Calculated properties

Compound; Symmetry; Method; Remark; Result
Na (elemental sodium); Fm-3m, cubic; PET-MAD-S 1.6 (machine-learned potential); -; "volume of the conventional unit cell (4 atoms) 150.5 Å³; volume per atom 37.62 Å³"
SOCl₂ (sulfurous oxychloride); P2₁/m, monoclinic; MACE-MPA-0+D3(BJ) (machine-learned potential); doubtful: it relaxed to a cell whose proportions differ from the given one's by over 8%; volume of the conventional unit cell (Z = 2) 196.1 Å³
Y2Be2ZrO7; C2/c; r2SCAN; -; "volume of the unit cell 539.0 Å³; number of formula units Z 4"
GaRbSe₃; Cc, monoclinic; r²SCAN+rVV10; -; "unit cell volume 604.0 Å³; number of formula units Z 4"
Ga₂ZnAgCa; I-4m2, tetragonal; r2SCAN; -; unit-cell volume (10 atoms) 196.9 Å³
Y4Ni3Si; Pmm2; r2SCAN; -; volume of the unit cell (Z = 1) 166.1 Å³
Cu3Au-type PbPt₃; -; PBEsol; -; volume of the conventional unit cell (4 atoms) 67.32 Å³
Cu₆NiGe; Amm2, orthorhombic; r2SCAN; -; "volume of the unit cell (16 atoms) 187.7 Å³; volume per atom 11.73 Å³"